Task: estimate the r2SCAN+U result for BFO (P4mm, No. 99).
Answer: unit-cell volume 66.30 Å³ and number of atoms in the cell 5

Task: estimate the r2SCAN+U result for Cs3Mo2O8 (C2/m, No. 12).
Answer: unit-cell volume 1694 Å³ and number of atoms in the cell 78

Q: What does r2SCAN+rVV10 give for C6H8N2O2S (P-1, No. 2)?
A: The unit-cell volume (Z = 4) is 700.7 Å³.

Q: What does DFT-LDA give for Sc2InN3 (I4/mmm, No. 139)?
A: The unit-cell volume is 136.8 Å³ and the number of atoms in the cell is 12.

Q: What does r2SCAN meta-GGA give for Ti3BN (P2_1/m, No. 11)?
A: The unit-cell volume is 116.7 Å³ and the number of formula units Z is 2.

Q: What does rev-vdW-DF2 give for stibnite antimony(III) sulfide?
A: The unit-cell volume is 484.5 Å³ and the number of atoms in the cell is 20.

Task: estimate the r2SCAN+rVV10 result for MoInSi2 (P4/mmm).
Answer: unit-cell volume 197.0 Å³, number of atoms in the cell 12 and volume per atom 16.42 Å³

Task: estimate the r2SCAN+SOC result for TiWAl (Fmm2).
Answer: unit-cell volume 571.5 Å³ and number of atoms in the cell 36

Q: What does SevenNet-l3i5 (machine-learned potential) give for La2GaTe (Cmcm, No. 63)?
A: The unit-cell volume is 503.0 Å³ and the number of formula units Z is 4.

Task: estimate the DFT (PBE) result for Al3PAs2 (Imm2, No. 44).
Answer: unit-cell volume 271.2 Å³ and number of atoms in the cell 12

Q: What does DFT (PBEsol) give for Mg3Zn2Se2Te3 (R3m, No. 160)?
A: The unit-cell volume (hexagonal axes) is 852.3 Å³, the number of formula units Z is 3 and the volume per atom is 28.41 Å³.

Task: estimate the r2SCAN meta-GGA result for NbCoNiAl (F-43m).
Answer: unit-cell volume 211.8 Å³ and number of atoms in the cell 16

Task: estimate the r2SCAN+rVV10 result for BaTh2Se5 (Pmc21).
Answer: unit-cell volume (Z = 2) 459.4 Å³

Q: What does r2SCAN+U+rVV10 give for Na3Cu(NO3)4 (R-3, No. 148)?
A: The unit-cell volume (hexagonal axes) is 679.8 Å³ and the number of formula units Z is 3.

Task: estimate the r2SCAN+U+rVV10 result for Na2AgCrBr6 (R3, No. 146).
Answer: unit-cell volume (hexagonal axes) 790.5 Å³, number of formula units Z 3 and volume per atom 26.35 Å³

Task: estimate the vdW-DF-C09 result for calcium hydride fluoride (Pmmn, No. 59).
Answer: unit-cell volume (Z = 2) 78.76 Å³